First-principles data

Q: What does Kwant, on bands from HSE06 with spin-orbit coupling give for chalcopyrite ZnGeP2 (donors: 5, acceptors: 5, bias: 0.7) (remark: or less, for an indirect gap, without phonons)?
A: The J_peak (forward tunnelling) is -6 log₁₀ of A/cm².